DFT (r2SCAN) run on La6C2NSe3 (C2/m) finished: (ρλ)_max (worst transport axis) = 42.6 ×10⁻¹⁶ Ω m²
DFT (r2SCAN) run on Ir2MnGa (P4/mmm) finished: (ρλ)_max (worst transport axis) = 15.5 ×10⁻¹⁶ Ω m²
DFT (r2SCAN) run on Pd8As (I4/mmm) finished: (ρλ)_max (worst transport axis) = 9.27 ×10⁻¹⁶ Ω m²
DFT (r2SCAN) run on Ag5SeO4F2 (Amm2) finished: (ρλ)_max (worst transport axis) = 136 ×10⁻¹⁶ Ω m²
r²SCAN+rVV10 run on Ca2PdGa (R3m) finished: (ρλ)_max (worst transport axis) = 16.7 ×10⁻¹⁶ Ω m²
DFT (r2SCAN) run on In2NbTi3N2 (P3m1) finished: (ρλ)_max (worst transport axis) = 44.3 ×10⁻¹⁶ Ω m², spin polarization of the current = 1 %
DFT (r2SCAN) run on Tm3Cu4Sn4 (C2/m) finished: (ρλ)_max (worst transport axis) = 48.1 ×10⁻¹⁶ Ω m²
DFT (r2SCAN) run on MnFe2Ge2 (Pmma) finished: (ρλ)_max (worst transport axis) = 35.9 ×10⁻¹⁶ Ω m²
DFT (r2SCAN) run on Ag3Au2In2 (C2/m) finished: (ρλ)_max (worst transport axis) = 12.4 ×10⁻¹⁶ Ω m²
DFT (r2SCAN) run on Rh4Ni (Immm) finished: (ρλ)_max (worst transport axis) = 6.30 ×10⁻¹⁶ Ω m², spin polarization of the current = -30 %
r²SCAN+rVV10 run on Cu2BaSb4 (Fddd) finished: (ρλ)_max (worst transport axis) = 57.4 ×10⁻¹⁶ Ω m²
DFT (r2SCAN) run on GaCuSrGe2 (I-4m2) finished: (ρλ)_max (worst transport axis) = 40.8 ×10⁻¹⁶ Ω m²
DFT (r2SCAN) run on Pd6Sr2Ge (P-3m1) finished: (ρλ)_max (worst transport axis) = 26.3 ×10⁻¹⁶ Ω m²
DFT (r2SCAN) run on Ru5WTi4 (P4/mmm) finished: (ρλ)_max (worst transport axis) = 36.0 ×10⁻¹⁶ Ω m²
DFT (r2SCAN) run on Ga5NiSc6 (Cmmm) finished: (ρλ)_max (worst transport axis) = 26.6 ×10⁻¹⁶ Ω m², spin polarization of the current = -2 %
r²SCAN+rVV10 run on Ba3Au2P4 (C2/m) finished: (ρλ)_max (worst transport axis) = 99.0 ×10⁻¹⁶ Ω m²